DFT results

Calculations on CuZnO2 (Pna21) with r²SCAN+U yield a computed minimum direct energy gap of 0.91 eV.
With hybrid DFT (HSE06), we obtain for GdAt3 (R-3) a computed minimum direct energy gap of 3.43 eV and a computed fundamental gap including spin–orbit effects of 2.18 eV.
Calculations on Hg3CdSe4 (I-42m) with hybrid DFT (HSE06) yield a computed minimum direct energy gap of 0.23 eV, a computed fundamental gap including spin–orbit effects of 0.11 eV and a computed minimum direct band gap with spin-orbit coupling of 0.11 eV.
With r²SCAN+rVV10, we obtain for SrCaSe2 (P4/nmm) a computed minimum direct energy gap of 2.51 eV.